alpha-Al2O3, nitrogen-on-oxygen substitution neighboring a fluorine-on-oxygen substitution (N_O–F_O) by DFT-r2SCAN => lowest energy found relative to the nearest-neighbour configuration for defects 3.79 Å apart in charge state 0 0.26 eV, lowest energy found relative to the nearest-neighbour configuration for defects 3.96 Å apart in charge state 0 0.41 eV, lowest energy found relative to the nearest-neighbour configuration for defects 4.34 Å apart in charge state 0 0.37 eV